Calculated properties

Cs2PdF4 [C2/m] was studied in r²SCAN, where its net magnetic moment equals 0.00 μB per formula unit.

Ba2Ag3US6 [C2/m] was studied in r2SCAN+rVV10, where its net magnetic moment equals 0.00 μB per formula unit.